{"formula": "ZrGeTe3Se", "sg": "No. 36", "case": "hole carriers", "xc": "r2SCAN with spin–orbit coupling", "remark": "The undoped crystal's own electrons and holes change the coefficient by 10 μV/K or more up to 10¹⁸ per cm³ at 600 K and up to 10¹⁹ at 900 K, and the second set's often at heavier doping and lower temperature too. Those values hang on the gap, and on giving electrons and holes the same relaxation time. r2SCAN usually makes a gap too narrow. HSE06 gives these bands a gap of 0.84 eV", "thermoelectric power (TEP) at 900 K with doping of 1e+18 per cubic centimetre [μV K⁻¹]": 51, "thermoelectric power (TEP) at 900 K with doping of 1e+19 per cubic centimetre [μV K⁻¹]": 306, "thermoelectric power (TEP) at 900 K with doping of 1e+20 per cubic centimetre [μV K⁻¹]": 227, "thermoelectric power (TEP) at 900 K with doping of 1e+21 per cubic centimetre [μV K⁻¹]": 96}